Cu2Ga3 (space group P-3m1) | G0W0 from r²SCAN | G0W0 quasiparticle lifetime of electrons 2 eV above the Fermi level 11.4 fs | electron λ_inel (2 eV, G₀W₀) 14.9 nm | electron λ_inel (5 eV, G₀W₀) 3.82 nm | quasihole lifetime at 2 eV from one-shot GW 14.8 fs | G0W0 hole inelastic mean free path at 2 eV 13.1 nm
ZrP (space group No. 225) | G0W0 from r²SCAN | G0W0 quasiparticle lifetime of electrons 2 eV above the Fermi level 5.7 fs | electron λ_inel (2 eV, G₀W₀) 3.4 nm | electron λ_inel (5 eV, G₀W₀) 1.3 nm | quasihole lifetime at 2 eV from one-shot GW 12.1 fs | G0W0 hole inelastic mean free path at 2 eV 8.6 nm
CaHf3S6 (space group R-3), start: r²SCAN | G0W0 from r²SCAN | G0W0 quasiparticle lifetime of electrons 2 eV above the Fermi level 1.8 fs | electron λ_inel (2 eV, G₀W₀) 0.9 nm | electron λ_inel (5 eV, G₀W₀) 0.5 nm
Mo2NiB2 (space group Immm) | G0W0 from r²SCAN | G0W0 quasiparticle lifetime of electrons 2 eV above the Fermi level 6.9 fs | electron λ_inel (2 eV, G₀W₀) 2.6 nm | electron λ_inel (5 eV, G₀W₀) 0.8 nm | quasihole lifetime at 2 eV from one-shot GW 7.4 fs | G0W0 hole inelastic mean free path at 2 eV 1.9 nm
Au3Hg (space group Pmma) | G0W0 from r²SCAN | G0W0 quasiparticle lifetime of electrons 2 eV above the Fermi level 15.3 fs | electron λ_inel (2 eV, G₀W₀) 15.3 nm | electron λ_inel (5 eV, G₀W₀) 2.9 nm | quasihole lifetime at 2 eV from one-shot GW 25.7 fs | G0W0 hole inelastic mean free path at 2 eV 10.0 nm